[r2SCAN+rVV10] monoclinic CuPS3 in C2/m, no. 12: Bader volume averaged over Cu sites = 11.1 Å³, Bader volume averaged over P sites = 10.6 Å³, Bader volume averaged over S sites = 24.3 Å³
[DFT-r2SCAN] tetragonal La8Sn5Sb in I-4, no. 82: minimum lanthanum–tin bond distance d_min = 3.25 Å, minimum lanthanum–antimony bond distance d_min = 3.27 Å
[DFT-r2SCAN] orthorhombic CaYPtSi3 in Imm2, no. 44: interband ε2 at 3 eV = 13, interband ε2 at 5 eV = 8.9
[r2SCAN+SOC] tetragonal CaFeRuGe2 in I-4m2, no. 119: MAE density = 0.66 MJ/m³, magnetocrystalline energy = 0.36 meV per magnetic atom, μ₀H_K = 4.9 T, dimensionless magnetic hardness (κ) = 2.70, upper bound on (BH)_max = 23 kJ/m³, spin-only magnetisation = 0.34 T